| Crystal | Symmetry | System | Method | Result |
|---|---|---|---|---|
| rhombohedral CuF3 | R-3c, #167 | (10-10) biaxial strain, ε = +1.2% | PET-OMAD-S+D3(BJ) (machine-learned potential) | lowest optical-branch frequency at the BZ center (negative for an imaginary mode) 111.3 1/cm |
| rhombohedral Sc2SbAsO6 | R3m, #160 | (10-10) biaxial strain, ε = -1.6% | PBEsol | lowest optical-branch frequency at the BZ center (negative for an imaginary mode) 28.46 1/cm |
| trigonal RbK5P2 | P3m1, #156 | (0001) biaxial strain, ε = -1.5% | HSE06 | lowest optical-branch frequency at the BZ center (negative for an imaginary mode) 53.64 1/cm |
| orthorhombic LaYCo | Immm, #71 | under 8 GPa | PBEsol | lowest optical-branch frequency at the BZ center (negative for an imaginary mode) 66.24 1/cm |
| hexagonal K6AsBi | P-6m2, #187 | - | PBEsol | lowest optical-branch frequency at the BZ center (negative for an imaginary mode) 36.19 1/cm |
| SnSi6C | P3m1 | - | PET-OMat-S (machine-learned potential) | lowest optical-branch frequency at the BZ center (negative for an imaginary mode) 64.21 1/cm |
| tetragonal Sr3ZnN2O | P4/mmm, #123 | - | MACE-MPA-0+D3(BJ) (machine-learned potential) | lowest optical-branch frequency at the BZ center (negative for an imaginary mode) 77.48 1/cm |
| Mg4Bi2O | I4/mmm | - | PBEsol | lowest optical-branch frequency at the BZ center (negative for an imaginary mode) 60.36 1/cm |
| monoclinic AlSiTe3 | C2/m, #12 | - | rVV10 | lowest optical-branch frequency at the BZ center (negative for an imaginary mode) 60.20 1/cm |
| TiSiC2 | P63mc | at 10 GPa | PBEsol | lowest optical-branch frequency at the BZ center (negative for an imaginary mode) 103.0 1/cm; mean phonon thermal conductivity κph at a temperature of 300 K 59.29 W/m-K; in-plane (⊥ c) lattice thermal conductivity at room temperature 71.32 W/m-K; lattice thermal conductivity in the c direction at room temperature 35.24 W/m-K; directionally averaged lattice thermal conductivity at room temperature without isotope scattering 61.95 W/m-K |
| trigonal HfZrS2Te2 | P-3m1, #164 | - | r2SCAN+rVV10 | lowest optical-branch frequency at the BZ center (negative for an imaginary mode) 25.55 1/cm |
| rhombohedral Ti2Pt2GeSi | R3m, #160 | - | SevenNet-l3i5 (machine-learned potential) | lowest optical-branch frequency at the BZ center (negative for an imaginary mode) 43.81 1/cm |
| Ba2HgMoO6 | I4/m | - | CHGNet 0.3.0+D3(BJ) (machine-learned potential) | lowest optical-branch frequency at the BZ center (negative for an imaginary mode) -50.32 1/cm |
| cubic MgIrRhAl | F-43m, #216 | - | PBEsol | lowest optical-branch frequency at the BZ center (negative for an imaginary mode) 175.1 1/cm; λe-ph 0.106; average distance an electron travels between collisions at room temperature 44.72 nm |
| rhombohedral Zr2VIn3 | R-3m, #166 | - | HSE06 | lowest optical-branch frequency at the BZ center (negative for an imaginary mode) 33.25 1/cm |
| CsRb2BiF6 | R3 | - | PBEsol+D3 | lowest optical-branch frequency at the BZ center (negative for an imaginary mode) 64.74 1/cm |